DFT results

CsScBr2Cl (space group P4/mmm) | SCAN | unit cell volume (Z = 1) 151.6 Å³
manganese(III) fluoride (space group R3̄c) | r²SCAN | volume of the unit cell (hexagonal axes) 324.2 Å³ | number of formula units Z 6
Ca2SnS3 (space group P-3m1) | r²SCAN | cell volume 143.6 Å³ | number of atoms in the cell 6
Ag2Al (space group I4/mmm) | GGA-PBEsol | cell volume V 96.09 Å³ | number of atoms in the cell 6
Ga3AlAs4 (space group Pm) | GGA-PBEsol | cell volume 181.6 Å³ | number of formula units Z 1 | volume per atom 22.69 Å³
AgAl₅ (space group P2/m) | r²SCAN | cell volume (6 atoms) 97.38 Å³
grattarolaite (Fe₃O₃(PO₄)) | r²SCAN+U | conventional cell volume (hexagonal axes, Z = 3) 383.8 Å³
Mg2Cd3S5 (space group R-3m) | r²SCAN | volume of the conventional unit cell (hexagonal axes) 577.6 Å³ | number of formula units Z 3
Li₃LuAt₆ (space group C2/m) | r²SCAN+rVV10 | unit cell volume (20 atoms) 704.6 Å³
Ba₂SrCaP₂O (space group Cmcm) | GGA-PBEsol | cell volume 735.1 Å³ | number of formula units Z 4
MgPt5P (space group P4/mmm) | r²SCAN | cell volume 106.5 Å³ | number of atoms in the cell 7
Al₅PSb₄ (space group I4̄) | PET-OMat-S+D3(BJ) (machine-learned potential) | conventional cell volume 540.1 Å³ | number of formula units Z 2
A15 Zr₃Sn | SevenNet-l3i5 (machine-learned potential) | volume of the conventional unit cell 180.4 Å³ | number of formula units Z 2
FrRb₂Ag₃Bi₂ (space group R3̄m) | r²SCAN | cell volume V (hexagonal axes) 877.3 Å³ | number of atoms in the cell 24
Al₃Mo₂Cu (space group P4/mmm) | GGA-PBEsol | unit cell volume (6 atoms) 87.77 Å³
Rb₂HgGeBr₆ (space group R3̄) | r²SCAN+rVV10 | conventional cell volume (hexagonal axes, Z = 3) 977.4 Å³ | volume per atom 32.58 Å³
Sc₂Mo₃GeB₂ (space group I4̄2m) | r²SCAN | unit cell volume (Z = 4) 454.1 Å³
MgSc₂ZrO (space group P4/mmm) | GGA-PBEsol | volume of the conventional unit cell (Z = 1) 87.32 Å³ | volume per atom 17.46 Å³
SrPb₇Zr₄Ti₄O₂₄ (space group Fmm2) | r²SCANh | volume of the unit cell 2146 Å³ | number of formula units Z 4 | volume per atom 13.41 Å³
SrMg₂SbBi (space group P3m1) | WC | unit cell volume (Z = 1) 153.2 Å³
B1 lead selenide | PET-OMat-S (machine-learned potential) | unit-cell volume 240.3 Å³ | number of formula units Z 4
Sn6Ge3Si5 (space group R3m) | r²SCAN | unit-cell volume (hexagonal axes) 1124 Å³ | number of atoms in the cell 42 | volume per atom 26.76 Å³
ZrVAl (space group Imma) | r²SCAN | volume of the unit cell (12 atoms) 214.7 Å³
Sn₃GeO₄ (space group P2/c) | GGA-PBEsol | volume of the conventional unit cell 269.3 Å³ | number of formula units Z 2
lanthanum lutetium oxide (space group P3m1) | MACE-MPA-0+D3(BJ) (machine-learned potential) | unit cell volume (5 atoms) 71.62 Å³
Ta3N2 (space group R-3c) | HISS+SOC | cell volume V (hexagonal axes, Z = 6) 361.7 Å³ | volume per atom 12.06 Å³
Sr₃Ag₄Si₂ (space group C2/m) | GGA-PBEsol | volume of the unit cell 447.9 Å³ | number of formula units Z 2
TcIr3 (space group P63/mmc) | r²SCAN | unit cell volume (Z = 2) 113.0 Å³
Zr₃S (space group P6₃22) | GGA-PBEsol | conventional cell volume (Z = 2) 168.6 Å³
KLaC₂O₆ (space group Cm) | AM05 | cell volume V (20 atoms) 272.2 Å³
Sr₆AgPt (space group P3̄) | GGA-PBEsol | cell volume V (24 atoms) 1028 Å³ | volume per atom 42.82 Å³
Sr3YSi8 (space group R32) | r²SCAN | unit cell volume (hexagonal axes, Z = 3) 813.5 Å³